Sn3WP6O24 (R3)
functional: r2SCAN
highest transverse thin-film piezoelectric coefficient e_31,f: 0.21 C/m2
(e_31,f²/ε)_max: 0.65 GPa